Simulation summary

- NaMgSb (P4/nmm): r²SCAN magnetic moment 0.00 μB per formula unit
- UPt2GaSi (P4/nmm, no. 129): r²SCAN total spin moment 0.00 μB per formula unit
- Tl4CaMn3F12 (Im-3m): r2SCAN+U total spin moment 0.00 μB per formula unit
- La12Co6In (Im-3, no. 204): GGA-PBE net magnetic moment 0.00 μB per formula unit